{"compound": "Bi₂CdSr", "space_group": "No. 139", "method": "r2SCAN with spin-orbit coupling", "E_inv (r2SCAN, negative for inverted bands) [eV]": 0.19}
{"compound": "Bi₂MgSr", "space_group": "No. 139", "method": "r2SCAN with spin-orbit coupling", "E_inv (r2SCAN, negative for inverted bands) [eV]": 0.47}
{"compound": "K2PtHg", "space_group": "Fm-3m", "method": "r2SCAN with spin-orbit coupling", "E_inv (r2SCAN, negative for inverted bands) [eV]": -0.11}
{"compound": "BaBiK", "space_group": "No. 194", "method": "r2SCAN with spin-orbit coupling", "E_inv (r2SCAN, negative for inverted bands) [eV]": 0.28}